First-principles data

LiRaYS3 (#63), calculated at 600 K by DFT-r2SCAN -> lattice thermal conductivity along the a axis within a single 100 nm grain 1.5 W m-1 K-1, κL ∥ b (within one 100 nm grain) 0.59 W m-1 K-1, c-axis lattice thermal conductivity of a single 100 nm grain 1.2 W m-1 K-1
ordered Ge0.2Si0.8 (#12) by SCAN -> calculated energy gap 0.8 eV; vs lab value: Ge0.2Si0.8 (alloy, amorphous): optical gap = 1.62 eV (film, hydrogenated (a-Si1-xGex:H), glow discharge)
ScFe (#221) by DFT-r2SCAN -> mass density 4.92 g cm⁻³, ΔE vs. competing phases 237 meV/atom, cohesive energy of the solid 4.23 eV per atom, total density of states (TDOS) at EF 1.45 per eV per atom
4H-SiC (#186), vacancy–oxygen complex (V_Si–O_i) by DFT-HSE06 (remark: v_Si–O_i(-2) can rearrange into a lower defect; v_Si–O_i can rearrange into a lower defect) -> total magnetisation (charge state -2) 0 μB
C12H16N2O6S2 (#14) by r2SCAN+rVV10 -> energy above the convex hull 160 meV/atom, cohesive energy of the solid 4.70 eV per atom, mass density 1.56 g cm⁻³
YGdAl4 (#216) by DFT-PBEsol -> lowest zone-center optical phonon frequency (negative if imaginary) 132.7 cm-1
Rb2Np2PuTe6 (C2/m) by r2SCAN+rVV10 -> saturation magnetisation μ_0M_s 0.31 T, P(EF) 100 %
glassy B–C–N (18 at.% B, 65 at.% C and 17 at.% N, mass density 2.546 g cm⁻³) by r2SCAN+rVV10 (remark: a learned potential made the glass) -> P 2.6 GPa
Ni3AgCu2Al2 (#160) by MACE-MPA-0 (machine-learned potential) -> V/N 13 Å³/atom
Ba2NF (#160) by r2SCAN shifted to the HSE06 gap -> calculated absorption onset energy minus bandgap 0.10 eV, direct-transition absorption onset at α = 10 × 10⁴ cm⁻¹ 3.01 eV, linear absorption coefficient (direct transitions, 589 nm) 0.00 per μm, ideal solar conversion efficiency of a 0.5 micron thick PV cell without phonon-assisted absorption 11.5 %
melt-quenched amorphous Fe–Ta–Si–P (72 at.% Fe, 7 at.% Ta, 14 at.% Si and 7 at.% P) by DFT-r2SCAN (remark: a learned potential made the glass; some cells are partly ordered) -> isochoric specific heat capacity from harmonic phonons at 100 K 0.216 J/g·K, isochoric specific heat capacity from harmonic phonons at 150 K 0.297 J/g·K, isochoric specific heat capacity from harmonic phonons at 200 K 0.342 J/g·K, isochoric specific heat capacity from harmonic phonons at 250 K 0.367 J/g·K, isochoric specific heat capacity from harmonic phonons at 300 K 0.382 J/g·K, isochoric specific heat capacity from harmonic phonons at 400 K 0.399 J/g·K
Mg7AuC12 (#1), near pair by DFT-PBEsol -> energy of the pair relative to the two isolated defects -0.454 eV
Ti2Ta4Ge3C3 (#15) by DFT-r2SCAN -> DOS(EF) (with SOC) 0.52 per eV per atom
Ag7Te (Fm-3m) by DFT-r2SCAN -> second-order elastic constant C11 98.2 GPa, second-order elastic constant C12 80.5 GPa, second-order elastic constant C44 31.0 GPa
TbCoSi3 (#107), holes by r2SCAN + SOC (remark: The undoped crystal's own electrons and holes change the coefficient by 10 μV/K or more up to 10²¹ per cm³ at 300 K, up to 10²¹ at 600 K and up to 10²¹ at 900 K, and the second set's often at heavier doping and lower temperature too. Those values, of which some even have their sign reversed, hang on the overlap, and on giving electrons and holes the same relaxation time) -> thermopower S with 1e+18 carriers/cm³ at 300 K 1 uV/K, thermopower S with 1e+19 carriers/cm³ at 300 K 1 uV/K, thermopower S with 1e+20 carriers/cm³ at 300 K 1 uV/K, thermopower S with 1e+21 carriers/cm³ at 300 K 2 uV/K
Ti2TaS5 (#2) by r2SCAN+rVV10 -> enthalpy of formation -1.5 eV per atom